kesterite Cu₂ZnGeS₄ (I4̄, no. 82) by AM05 -> conventional cell volume 292.5 Å³, number of formula units Z 2